Computed values

compound  symmetry  functional  result
monoclinic Nb3Mo2N5  C2/m, No. 12  PET-OMat-S (machine-learned potential)  volume of the unit cell (Z = 2) 214.1 Å³
Ti7W6O30  P3  BLYP  volume of the unit cell (Z = 1) 564.4 Å³
tetragonal silicon carbide  P42/mnm, No. 136  GFN1-xTB (tight binding)  volume of the unit cell (8 atoms) 94.88 Å³
trigonal Na3WSb3Te2O18  P321, No. 150  r²SCAN+rVV10  volume of the unit cell 327.8 Å³; number of formula units Z 1; volume per atom 12.14 Å³